Simulation summary

| Crystal | Symmetry | Theory | Result |
|---|---|---|---|
| La₈PtRh₂Ru | P2/m | DFT-r2SCAN | distance to the convex hull 38 meV per atom; energy of cohesion 5.10 eV atom⁻¹; DOS at the Fermi level 0.87 per eV per atom; bare electronic specific heat coefficient γ 24.6 mJ/(mol K²); density ρ 6.70 g/cc; SOC-corrected formation energy -0.572 eV atom⁻¹ |
| GeLa₂P₃Pd₄ | P4mm | DFT-r2SCAN | distance to the convex hull 31 meV per atom; energy of cohesion 4.88 eV atom⁻¹; DOS at the Fermi level 0.35 per eV per atom; bare electronic specific heat coefficient γ 8.3 mJ/(mol K²); density ρ 7.98 g/cc |
| ScCuAuAl | F-43m | DFT-r2SCAN | distance to the convex hull 48 meV per atom; energy of cohesion 4.32 eV atom⁻¹; DOS at the Fermi level 0.38 per eV per atom; bare electronic specific heat coefficient γ 3.60 mJ/(mol K²); density ρ 8.55 g/cc; SOC-corrected formation energy -0.604 eV atom⁻¹ |
| Ti3MnFe4 | P4/mmm | DFT-r2SCAN | distance to the convex hull 108 meV per atom; energy of cohesion 4.58 eV atom⁻¹; DOS at the Fermi level 0.62 per eV per atom; bare electronic specific heat coefficient γ 11.76 mJ/(mol K²); density ρ 6.47 g/cc |
| Sc2RuAl | Fm-3m | DFT-r2SCAN | distance to the convex hull 64 meV per atom; energy of cohesion 5.04 eV atom⁻¹; DOS at the Fermi level 0.54 per eV per atom; bare electronic specific heat coefficient γ 5.04 mJ/(mol K²); density ρ 5.11 g/cc |
| As₂CoZr₃ | Pnma | DFT-r2SCAN | distance to the convex hull 38 meV per atom; energy of cohesion 5.56 eV atom⁻¹; DOS at the Fermi level 0.53 per eV per atom; bare electronic specific heat coefficient γ 7.50 mJ/(mol K²); density ρ 7.43 g/cc |
| SrAu3Al4 | P4/mmm | DFT-r2SCAN | distance to the convex hull 0.0 meV per atom; energy of cohesion 3.92 eV atom⁻¹; DOS at the Fermi level 0.37 per eV per atom; bare electronic specific heat coefficient γ 6.96 mJ/(mol K²); density ρ 8.10 g/cc; SOC-corrected formation energy -0.657 eV atom⁻¹ |
| AuCu₂Sc₃ | P3̄m1 | DFT-r2SCAN | distance to the convex hull 12 meV per atom; energy of cohesion 4.35 eV atom⁻¹; DOS at the Fermi level 0.61 per eV per atom; bare electronic specific heat coefficient γ 8.70 mJ/(mol K²); density ρ 7.12 g/cc; SOC-corrected formation energy -0.486 eV atom⁻¹ |
| BaMg5Zn2 | Immm | DFT-r2SCAN | distance to the convex hull 5 meV per atom; energy of cohesion 1.82 eV atom⁻¹; DOS at the Fermi level 0.48 per eV per atom; bare electronic specific heat coefficient γ 9.12 mJ/(mol K²); density ρ 3.24 g/cc |
| Pd₃Sc₂Si₂ | Pbam | DFT-r2SCAN | distance to the convex hull 0.0 meV per atom; energy of cohesion 5.22 eV atom⁻¹; DOS at the Fermi level 0.30 per eV per atom; bare electronic specific heat coefficient γ 4.97 mJ/(mol K²); density ρ 6.85 g/cc |
| TaMoB2 | Amm2 | DFT-r2SCAN | distance to the convex hull 0.0 meV per atom; energy of cohesion 7.20 eV atom⁻¹; DOS at the Fermi level 0.37 per eV per atom; bare electronic specific heat coefficient γ 3.48 mJ/(mol K²); density ρ 11.53 g/cc; SOC-corrected formation energy -0.710 eV atom⁻¹ |
| Ca₂GaSn₂ | C2/m | DFT-r2SCAN | distance to the convex hull 65 meV per atom; energy of cohesion 3.30 eV atom⁻¹; DOS at the Fermi level 0.36 per eV per atom; bare electronic specific heat coefficient γ 4.20 mJ/(mol K²); density ρ 4.76 g/cc; SOC-corrected formation energy -0.594 eV atom⁻¹ |
| CuMgO₄Pt | Imma | DFT-r2SCAN | distance to the convex hull 72 meV per atom; energy of cohesion 4.53 eV atom⁻¹; DOS at the Fermi level 0.12 per eV per atom; bare electronic specific heat coefficient γ 1.96 mJ/(mol K²); density ρ 7.44 g/cc; SOC-corrected formation energy -1.312 eV atom⁻¹ |
| Hf₆N₅ | C2/m | DFT-r2SCAN | distance to the convex hull 39 meV per atom; energy of cohesion 7.39 eV atom⁻¹; DOS at the Fermi level 0.33 per eV per atom; bare electronic specific heat coefficient γ 8.7 mJ/(mol K²); density ρ 13.66 g/cc; SOC-corrected formation energy -1.735 eV atom⁻¹ |
| InPd₅Sc₂ | Pbam | DFT-r2SCAN | distance to the convex hull 19 meV per atom; energy of cohesion 4.73 eV atom⁻¹; DOS at the Fermi level 0.65 per eV per atom; bare electronic specific heat coefficient γ 12.32 mJ/(mol K²); density ρ 9.25 g/cc |
| NNi₂W₃ | P4₁32 | DFT-r2SCAN | distance to the convex hull 0.0 meV per atom; energy of cohesion 6.52 eV atom⁻¹; DOS at the Fermi level 0.39 per eV per atom; bare electronic specific heat coefficient γ 5.46 mJ/(mol K²); density ρ 15.6 g/cc; SOC-corrected formation energy -0.172 eV atom⁻¹ |